1. tungsten monophosphide (space group P6₃/mmc): r2SCAN resistivity times mean free path, ρλ (in the basal plane) 13.48 10⁻¹⁶ Ω m², resistivity times mean free path, ρλ (along c) 7.141 10⁻¹⁶ Ω m²
2. Lu₂MgPtO₆ (space group P2₁/c): r2SCAN energy of formation -2.74 eV per atom
3. ordered CdS₀.₈Se₀.₂ (space group Imm2), (100) slab, d_slab = 8.3 Å: r2SCAN surface electron affinity 4.13 eV
4. NdOsRhB2 (space group Fdd2): PBEsol mean linear thermal expansion at 300 K in the full quasi-harmonic approximation by PBEsol 5.4 10⁻⁶/K, share of the other modes' expansion at 300 K that stiffening modes cancel, by PBEsol 0.0 %, absolute value of the mean linear thermal expansion at 300 K by PBEsol 5.3 10⁻⁶/K
5. LiSnBr3 (space group R3c): PBEsol density 4.29 g/cm³
6. layered antiperovskite Li₇O₂Br₃ (space group I4/mmm): HSE06 calculated band gap 5.93 eV
7. 3C-carborundum (space group F4̄3m), uniaxial [110] strain of -1%: WC calculated smallest direct gap 4.383 eV [experiment: unstrained SiC (cubic, F-43m): smallest direct gap = 6.0 eV (300 K)]
8. rock-salt columbium carbide: PBEsol (remark: doubtful) resistivity at 300 K 18.0 μΩ cm [experiment: resistivity = 19 μΩ cm]
9. double perovskite Ba₂CaTeO₆: HSE06 net moment 0.00 μB per atom
10. AuGa2 (space group Fm-3m): r2SCAN density of states within about 0.2 eV of the Fermi level 0.291 states/eV per atom, mean Fermi velocity 11.58 10⁵ m/s, shear modulus (Hill average) 18.45 GPa, Young's modulus (Hill average) 51.63 GPa, elastic constant C11 99.94 GPa, elastic constant C12 78.15 GPa
11. ordered Hg₀.₅Cd₀.₅F₂ (space group I4₁/amd): HSE06 calculated least direct gap 3.63 eV, density 7.80 g/cm³
12. Ni₂CrSbO₆ (space group R3): r²SCAN+U largest atomic moment 2.39 μB, magnetisation 0.11 T, lead of parallel spins over the best other order -42 meV per magnetic atom
13. RbCo₂F₆ (space group F4̄3m): r²SCAN+U density 4.17 g/cm³
14. SrSnN₂ (space group R3̄m): r2SCAN energy of formation -0.41 eV per atom
15. Zr3HfN4 (space group Cmmm): r2SCAN bulk modulus 266 GPa
16. Sr₂FeTiO₆ (space group P4/mmm): r²SCAN+U largest atomic moment 3.72 μB, magnetisation 0.40 T, lead of parallel spins over the best other order 16 meV per magnetic atom